With r2SCAN, we obtain for strontium cobalt nitride (Sr2CoN2) (No. 139) a unit cell volume (10 atoms) of 185.5 Å³.
With vdW-DF-cx, we obtain for NiMo (Pm-3m) a unit cell volume (2 atoms) of 26.01 Å³ and a volume per atom of 13.01 Å³.
Calculations on InGa2Sb3 (I-4m2) with PET-MAD-S 1.6+D3(BJ) (machine-learned potential) yield a volume of the unit cell of 364.4 Å³ and a number of atoms in the cell of 12.
With r2SCAN, we obtain for SrZnPdF6 (P312) a volume of the conventional unit cell of 135.4 Å³ and a number of formula units Z of 1.
With r2SCAN, we obtain for the Sc-Co-Ru compound Sc6CoRu5 (No. 71) a volume of the conventional unit cell (24 atoms) of 389.0 Å³ and a volume per atom of 16.21 Å³.
With PET-OMat-S (machine-learned potential), we obtain for the Nb-Pd-Zn compound NbPd5Zn (No. 123) a conventional cell volume (Z = 1) of 113.0 Å³.
With r2SCAN, we obtain for sodium yttrium titanium oxide (NaYTiO4) (No. 62) a cell volume of 397.6 Å³ and a number of atoms in the cell of 28.
With r2SCAN+D3(BJ), we obtain for Zr3S5Se (No. 8) a cell volume of 418.7 Å³ and a number of formula units Z of 2.
With PBE+D3, we obtain for alpha-MgH2 a cell volume V of 58.74 Å³ and a number of formula units Z of 2.
With r2SCAN+rVV10, we obtain for palladium sulfide (Pd6S) (No. 163) a cell volume V (14 atoms) of 211.4 Å³ and a volume per atom of 15.10 Å³.
Calculations on Sc4CO (No. 10) with r2SCAN yield a cell volume (6 atoms) of 99.69 Å³ and a volume per atom of 16.61 Å³.
Calculations on BaF2·H2O (Imm2) with r2SCAN+rVV10 yield a cell volume V (Z = 2) of 145.1 Å³.
Calculations on MnSiSb2 (No. 156) with PBEsol yield a unit cell volume of 105.8 Å³ and a number of formula units Z of 1.
Calculations on ordered Sn0.5Si0.5O2 (No. 31) with rigid-ion Morse (force field) yield a volume of the unit cell of 121.5 Å³ and a number of atoms in the cell of 12.
Calculations on molybdenum platinum germanide (MoPtGe) (No. 62) with PBEsol yield a unit cell volume of 179.7 Å³ and a number of formula units Z of 4.
Calculations on hafnium platinum arsenide (HfPtAs) (No. 216) with r2SCAN yield a cell volume of 239.4 Å³ and a number of atoms in the cell of 12.